| Crystal | Space group | System | Functional | Mean atomic volume [Å^3/atom] |
|---|---|---|---|---|
| CaCd2Zn2Te5 | R3m | +1.5% uniaxial strain along [0001] | r2SCAN+rVV10 | 33.6 |